DFT results

formula; symmetry; method; vibrational entropy at 50 K [J/(mol K)]; vibrational entropy at 100 K [J/(mol K)]; vibrational entropy at 200 K [J/(mol K)]; vibrational entropy at 298 K [J/(mol K)]; vibrational entropy at 600 K [J/(mol K)]; vibrational entropy at 1000 K [J/(mol K)]
half-Heusler LiZnAs; F-43m; r²SCAN; 7.5; 27.0; 62.4; 88.5; 138.0; 175.5